First-principles data

Compound & Space group & Method & Surface G0W0 ionization potential [eV] & Surface electron affinity χ at the G_0W_0 level [eV] \\
\hline
Bi$_2$Cl$_3$NbO$_4$(001) & P2$_1$/m & band alignment in G0W0 (on r2SCAN's bands) & 8.57 & 5.25 \\